Computed values

r2SCAN meta-GGA gives RhPd2Ga8 [C2/m] a PDOS(EF) of rhodium 4d orbitals per eV per atom of Rh of 0.33, a PDOS(EF) of palladium 4d orbitals per eV per atom of Pd of 0.22, a PDOS(EF) of gallium 4s orbitals per eV per atom of Ga of 0.068 and a PDOS(EF) of gallium 4p orbitals per eV per atom of Ga of 0.26.
r2SCAN+rVV10 predicts that GaCr3VTe8 [R3m] has a PDOS(EF) of gallium 4s orbitals per eV per atom of Ga of 0.024, a PDOS(EF) of gallium 4p orbitals per eV per atom of Ga of 0.016, a PDOS(EF) of chromium 3d orbitals per eV per atom of Cr of 0.099, a PDOS(EF) of vanadium 3d orbitals per eV per atom of V of 0.60, a PDOS(EF) of tellurium 5s orbitals per eV per atom of Te of 0.004 and a PDOS(EF) of tellurium 5p orbitals per eV per atom of Te of 0.11.
r2SCAN meta-GGA predicts that Sc2ZrAg [Imm2] has a PDOS(EF) of scandium 3d orbitals per eV per atom of Sc of 0.60, a PDOS(EF) of zirconium 4d orbitals per eV per atom of Zr of 1.17 and a PDOS(EF) of silver 4d orbitals per eV per atom of Ag of 0.077.
r2SCAN meta-GGA predicts that HfMoZn4 [F-43m] has a PDOS(EF) of hafnium 5d orbitals per eV per atom of Hf of 0.35, a PDOS(EF) of molybdenum 4d orbitals per eV per atom of Mo of 1.32 and a PDOS(EF) of zinc 3d orbitals per eV per atom of Zn of 0.013.
r2SCAN meta-GGA gives Pd12CuB4 [Im-3] a PDOS(EF) of palladium 4d orbitals per eV per atom of Pd of 0.30, a PDOS(EF) of copper 3d orbitals per eV per atom of Cu of 0.28 and a PDOS(EF) of boron 2p orbitals per eV per atom of B of 0.29.
r2SCAN meta-GGA gives LiPa9O20 [P-1] a PDOS(EF) of protactinium 6d orbitals per eV per atom of Pa of 0.030, a PDOS(EF) of protactinium 5f orbitals per eV per atom of Pa of 1.16 and a PDOS(EF) of oxygen 2p orbitals per eV per atom of O of 0.018.
r2SCAN+rVV10 gives Na2CrHf2Te6 [C2/m] a PDOS(EF) of chromium 3d orbitals per eV per atom of Cr of 0.27, a PDOS(EF) of hafnium 5d orbitals per eV per atom of Hf of 0.37, a PDOS(EF) of tellurium 5s orbitals per eV per atom of Te of 0.004 and a PDOS(EF) of tellurium 5p orbitals per eV per atom of Te of 0.044.
r2SCAN meta-GGA gives Nb2BSb [P63/mmc] a PDOS(EF) of niobium 4d orbitals per eV per atom of Nb of 0.41, a PDOS(EF) of boron 2p orbitals per eV per atom of B of 0.12, a PDOS(EF) of antimony 5s orbitals per eV per atom of Sb of 0.025 and a PDOS(EF) of antimony 5p orbitals per eV per atom of Sb of 0.28.
r2SCAN+rVV10 predicts that Ba4GeI3 [P2/c] has a PDOS(EF) of barium 5d orbitals per eV per atom of Ba of 0.60, a PDOS(EF) of germanium 4s orbitals per eV per atom of Ge of 0.001, a PDOS(EF) of germanium 4p orbitals per eV per atom of Ge of 0.12 and a PDOS(EF) of iodine 5p orbitals per eV per atom of I of 0.027.
r2SCAN meta-GGA gives LaIrSn3 [Pmn21] a PDOS(EF) of lanthanum 5d orbitals per eV per atom of La of 0.33, a PDOS(EF) of lanthanum 4f orbitals per eV per atom of La of 0.089, a PDOS(EF) of iridium 5d orbitals per eV per atom of Ir of 0.32, a PDOS(EF) of tin 5s orbitals per eV per atom of Sn of 0.044 and a PDOS(EF) of tin 5p orbitals per eV per atom of Sn of 0.27.
r2SCAN meta-GGA gives TiCuSb [I4/mmm] a PDOS(EF) of titanium 3d orbitals per eV per atom of Ti of 1.13, a PDOS(EF) of copper 3d orbitals per eV per atom of Cu of 0.098, a PDOS(EF) of antimony 5s orbitals per eV per atom of Sb of 0.012 and a PDOS(EF) of antimony 5p orbitals per eV per atom of Sb of 0.16.
r2SCAN meta-GGA gives ErNi2Ge2 [I4/mmm] a PDOS(EF) of erbium 5d orbitals per eV per atom of Er of 0.65, a PDOS(EF) of nickel 3d orbitals per eV per atom of Ni of 0.75, a PDOS(EF) of germanium 4s orbitals per eV per atom of Ge of 0.038 and a PDOS(EF) of germanium 4p orbitals per eV per atom of Ge of 0.31.
r2SCAN+rVV10 predicts that NiSe (nickel(II) selenide) [R-3m] has a PDOS(EF) of nickel 3d orbitals per eV per atom of Ni of 0.80 and a PDOS(EF) of selenium 4p orbitals per eV per atom of Se of 0.59.
r2SCAN meta-GGA gives NiRh5Zn2B2 [P4/mbm] a PDOS(EF) of nickel 3d orbitals per eV per atom of Ni of 0.81, a PDOS(EF) of rhodium 4d orbitals per eV per atom of Rh of 0.43, a PDOS(EF) of zinc 3d orbitals per eV per atom of Zn of 0.007 and a PDOS(EF) of boron 2p orbitals per eV per atom of B of 0.11.
r2SCAN meta-GGA gives CrHfN [P4/nmm] a PDOS(EF) of chromium 3d orbitals per eV per atom of Cr of 0.79, a PDOS(EF) of hafnium 5d orbitals per eV per atom of Hf of 0.38 and a PDOS(EF) of nitrogen 2p orbitals per eV per atom of N of 0.11.
r2SCAN meta-GGA predicts that Zr6ZnSn2 [P-62m] has a PDOS(EF) of zirconium 4d orbitals per eV per atom of Zr of 1.20, a PDOS(EF) of zinc 3d orbitals per eV per atom of Zn of 0.053, a PDOS(EF) of tin 5s orbitals per eV per atom of Sn of 0.015 and a PDOS(EF) of tin 5p orbitals per eV per atom of Sn of 0.17.